DFT results

At the AMSET without the carriers' screening of phonons (r2SCAN's bands fitted to HSE06's, with spin-orbit coupling) level, Bi₂Au₃La₃Sb₂ (space group I2₁3) (temperature: 900, bands: hse06, carriers: holes, doping: 19) shows an AMSET-predicted Seebeck coefficient α at n_h = 10¹⁹ cm⁻³ and T = 900 K of 79 μV/K, a peak thermoelectric power factor (PF) for holes calculated with AMSET at 900 K of 44.1 μW/(cm K²), a maximum p-type power factor along the best axis at 900 K from AMSET of 44.1 μW/(cm K²), an AMSET peak σS² along the most favorable axis divided by σS² along the least favorable axis at equal p-type doping and 900 K of 1.0 and a peak p-type ZT at 900 K with an assumed lattice thermal conductivity of 1.70.